DFT results

KBaInI4 [I212121] by r2SCAN+rVV10 -> total spin moment 0.00 μB per formula unit
A15 V₃Si by PBE -> total spin moment 0.00 μB per formula unit